DFT results

hexagonal TaMoC₂ (No. 194) by DFT (PBE) → net magnetic moment 0.00 μB per formula unit
orthorhombic Rb₂LiVO₄ (No. 36) by r2SCAN meta-GGA → total spin moment 0.00 μB per formula unit
monoclinic titanium(IV) carbonate (No. 14) by r2SCAN meta-GGA → magnetic moment per formula unit 0.00 μB
PbNi2F6 (P-31m) by r²SCAN+SOC (remark: other calculations of this phase find no net moment) → net magnetic moment 4.00 μB per formula unit
MnBiO3 (Pm-3m) by r2SCAN meta-GGA (remark: another spin order may be lower) → magnetic moment per formula unit 3.84 μB
trigonal tin sesquiselenide (No. 164) by rev-vdW-DF2 → magnetic moment 0.00 μB per formula unit
rocksalt manganous sulfide by PBE+U (remark: in its own antiferromagnetic order) → net moment 0.00 μB/formula unit
tetragonal Li₂PuAsN (No. 140) by r2SCAN meta-GGA → net moment 0.00 μB/formula unit